Simulation summary

At the r²SCAN level, Gd2SiO4Te (Pbcm) shows an rms vibrational amplitude of Gd in the a direction at 298 K of 0.069 Å, an rms vibrational amplitude of Gd in the b direction at 298 K of 0.077 Å, a r.m.s. amplitude of thermal vibration of Gd along the c-axis at T = 298 K of 0.087 Å, an rms vibrational amplitude of Si in the a direction at 298 K of 0.060 Å, an rms vibrational amplitude of Si in the b direction at 298 K of 0.066 Å and a r.m.s. amplitude of thermal vibration of Si along the c-axis at T = 298 K of 0.064 Å.

According to r²SCAN, ZnSb2O6 (P42/mnm) has a compression modulus of 197 GPa.

According to r²SCAN + SOC, Cu3P4S3I3 (Pnma) has a spin-orbit-induced spin splitting in the valence band of 0.00 meV, a valence-band spin-splitting coefficient α of 0.00 eV Å, a conduction-band spin splitting Δc of 0.00 meV and a coefficient α of the linear-in-k spin splitting in the conduction band of 0.00 eV Å.

According to r²SCAN, Cu5CoPt2Ni6 (Cm) has a magnetization M of 0.4 μ_B/atom.

At the r²SCAN level, MgNiAl (Pnma) shows a compression modulus of 94 GPa.

According to r²SCAN, Y5Fe2Zn (I4/mcm) has an Y 4d PDOS at EF (states/eV/Y atom) of 0.78, a Fe 3d PDOS at EF (states/eV/Fe atom) of 0.50 and a Zn 3d PDOS at EF (states/eV/Zn atom) of 0.008.

At the r²SCAN level, amorphous Zr63Si23Ba14 oxide (remark: a learned potential made the glass) shows an εs of 15.513.

At the r²SCAN+rVV10 level, C20H28CoN4O12 (P-1) shows an average Bader volume of N of 14.4 Å^3, an average Bader volume of H of 3.7 Å^3, an average Bader volume of Co of 9.1 Å^3, an average Bader volume of C of 9.4 Å^3 and an average Bader volume of O of 17.1 Å^3.

At the r²SCAN level, Ag2Mn2AlS6 (C2/m) (remark: may be too low, without LO-TO splitting) shows a maximum phonon wavenumber of 361 1/cm.

At the r²SCAN level, CaCu2SiS4 (I-42m) shows a hydrostatic pressure coefficient of the energy gap of -54.4 meV/GPa, a calculated slope of Eg versus the natural logarithm of volume of 3.15 eV and a bulk modulus (K) of 57.9 GPa.

At the HSE06 level, LaAgZnF6 (P42nm) shows a calculated minimum direct band gap of 4.78 eV and a calculated SOC-corrected band gap of 4.59 eV.

At the OFR2 level, Al (Im-3m) shows a mean density of states in a window of roughly ±0.2 eV centred on EF of 0.411 states/eV per atom and an average Fermi velocity of 15.97 10⁵ m/s.

At the r²SCAN with the coupling to phonons level, SrErCd4 (P6/mmm) shows an electronic heat capacity coefficient γel (r2SCAN functional) of 8.04 mJ/(mol K²).

According to SevenNet-l3i5 (machine-learned potential), Co3Pt2Ni (P3m1) has a mean atomic volume of 13 Å3/atom.

At the r²SCAN+U level, TlMnAlF6 (P312) shows a formation energy of -3.1 eV per atom.

At the r²SCAN+rVV10 level, Cu2MoSe4 (I-42m) shows a r.m.s. amplitude of thermal vibration of Cu along the c-axis at T = 298 K of 0.148 Å, an rms displacement of Cu perpendicular to c at 298 K of 0.109 Å, a r.m.s. amplitude of thermal vibration of Mo along the c-axis at T = 298 K of 0.110 Å, an rms displacement of Mo perpendicular to c at 298 K of 0.082 Å, a r.m.s. amplitude of thermal vibration of Se along the c-axis at T = 298 K of 0.128 Å and an rms displacement of Se perpendicular to c at 298 K of 0.111 Å.

At the r²SCAN level, Fr2PbF4 (I4/mmm) shows an electric field gradient Vzz at Fr of -10.7 ×10²¹ V/m², a francium electric field gradient (EFG) asymmetry parameter of 0.00, an electric field gradient Vzz at Pb of -5.54 ×10²¹ V/m² and a lead electric field gradient (EFG) asymmetry parameter of 0.00.

At the r²SCAN level, Pd5ZnP (P4/mmm) (remark: without LO-TO splitting) shows a highest Γ-point phonon frequency of 320 1/cm.

At the r²SCAN level, YPt9Ga2 (P4/mmm) shows a calculated SOC-corrected band gap of 0.00 eV.

At the r²SCAN level, amorphous Al0.58Si0.42OxNy (N/(N+O) = 0.27) (remark: a learned potential made the glass) shows a form. energy of -2.460 eV per atom.

According to HSE06, C13H14Cl2N2Pb (P2_1/m) has a calculated minimum direct band gap of 4.17 eV, a calculated SOC-corrected band gap of 3.96 eV and a calculated smallest direct gap including spin–orbit coupling (SOC) of 4.09 eV.

At the HSE06 level, Rb2YNpTe4 (P2/m) shows a calculated energy gap of 1.8 eV.

At the HSE06+D3 level, GdRh2Si2 (I4/mmm) shows a TD of 489 K.

At the r²SCAN level, ScCu2Zn9 (P6/mmm) shows a Sc atomic magnetic moment μ(Sc) of 0.15 μB.